Compound, Space group, Theory, Result
BiZnSr2N, P21/m, r2SCAN and r2SCAN+rVV10, static k value 18.8
C4H18Ca2Cl4O8, P21/c, r2SCAN + spin-orbit coupling, r2SCAN-calculated gap including spin-orbit effects 5.75 eV
V3SbO9, Cc, r2SCAN, "pressure coefficient of the band gap dE_g/dP -26.7 meV/GPa; theoretical band gap volume deformation potential 0.22 eV; theoretical direct band gap deformation potential ∂Eg,dir/∂ln V 0.20 eV; incompressibility K 8.1 GPa"
RhErSr3O6, R-3c, r2SCAN, Sr RMS displacement per axis at 298 K 0.074 Å; Er RMS displacement per axis at 298 K 0.061 Å; Rh RMS displacement per axis at 298 K 0.055 Å; O RMS displacement per axis at 298 K 0.081 Å